Simulation summary

## Co13 Ir3 in Cmm2, orthorhombic
DFT (PBEsol) results
volume of the unit cell: 356.2 Å³
number of atoms in the cell: 32
volume per atom: 11.13 Å³

## Al3 Mg1 Zn2 in P2/m, monoclinic
vdW-DF2 results
unit-cell volume: 108.7 Å³
number of formula units Z: 1

## AuCuAg in P3m1
MACE-MPA-0 (machine-learned potential) results
unit cell volume (Z = 1): 49.09 Å³

## Hf8GeSi7 in P-1
r2SCAN meta-GGA results
volume of the unit cell: 546.2 Å³
number of atoms in the cell: 32

## Li3AuCl4 in R3m
PET-MAD-S 1.6+D3(BJ) (machine-learned potential) results
conventional cell volume (hexagonal axes, Z = 3): 502.2 Å³

## HfTi2N3 in Immm
DFT (PBEsol) results
unit cell volume (Z = 2): 121.0 Å³
volume per atom: 10.08 Å³

## Mn1 N2 O6 in Pa-3, cubic
r²SCAN+rVV10 results
cell volume (36 atoms): 434.9 Å³

## Ge1 H2 P1 in I41, tetragonal
r2SCAN meta-GGA results
volume of the conventional unit cell: 644.8 Å³
number of formula units Z: 8